First-principles data

1. cubic FeCo (110) covered by fcc Au (110): r2SCAN+rVV10 work of separation 3.30 J/m², shortest distance across 2.58 Å, contact potential 0.06 eV
2. α-GaGeTe (0001) covered by zircon-type CaCrO4 (100): r2SCAN+rVV10 work of separation 0.29 J/m², shortest distance across 3.17 Å, interface dipole 0.55 eV
3. fcc Au (100) covered by β′-TaRu (101), fit 3: r2SCAN+rVV10 work of separation 3.58 J/m², shortest distance across 2.64 Å, contact potential -0.527 eV
4. ε-ZnO2H2 (101) covered by fcc Cu (100): r2SCAN+rVV10 (remark: this method failed a lab check: work of separation) work of separation 0.798 J/m²
5. cubic CaO (100) covered by hexagonal Ru (0001): r2SCAN+rVV10 (remark: this method failed a lab check: work of separation) work of separation 1.01 J/m²
6. spinel ZnCr2O4 (110) covered by L21 Co2MnAl (110): r2SCAN+rVV10 (remark: this method failed a lab check: work of separation) work of separation 1.84 J/m²
7. orthorhombic Bi2O2S (021) covered by rhombohedral KDyS2 (0001): r2SCAN+rVV10 work of separation 0.72 J/m², shortest distance across 2.60 Å, interface dipole -2.42 eV
8. rhombohedral InSe (0001) covered by rhombohedral CuAlO2 (01-12): r2SCAN+rVV10 work of separation 0.33 J/m², shortest distance across 3.00 Å, interface dipole -0.02 eV
9. δ-ZnCl2 (010) covered by hexagonal MoTe2 (0001): r2SCAN+rVV10 work of separation 0.191 J/m², shortest distance across 3.64 Å, interface dipole -0.140 eV
10. rhombohedral AlF3 (10-14) covered by cubic SrTe (100): r2SCAN+rVV10 work of separation 0.64 J/m², shortest distance across 2.35 Å, interface dipole -2.19 eV
11. orthorhombic FeSe2 (010) covered by rhombohedral RbYS2 (10-14): r2SCAN+rVV10 work of separation 0.474 J/m², shortest distance across 2.44 Å, interface dipole -1.12 eV
12. cubic Gd2O3 (110) covered by monoclinic InTaO4 (110): r2SCAN+rVV10 work of separation 2.74 J/m², shortest distance across 1.96 Å, interface dipole 2.01 eV
13. TiN(001) on Ti-ended Ti3AlC2(0001) (312 MAX structure): r2SCAN+rVV10 work of separation 2.83 J/m², work of adhesion (at most twice the metal's surface energy) 2.83 J/m², contact angle 54 degrees, spacing 2.15 Å
14. cubic NbC (100) covered by fcc Cu (100): r2SCAN+rVV10 work of separation 2.31 J/m², shortest distance across 2.00 Å, contact potential 1.05 eV
15. monoclinic HfSe3 (001) covered by cubic LaAlO3 (110): r2SCAN+rVV10 work of separation 0.45 J/m², shortest distance across 3.30 Å, interface dipole 0.39 eV
16. tetragonal MgSiAs2 (110) covered by orthorhombic CaZrO3 (100), fit 2: r2SCAN+rVV10 work of separation 1.73 J/m², shortest distance across 1.66 Å, interface dipole -1.38 eV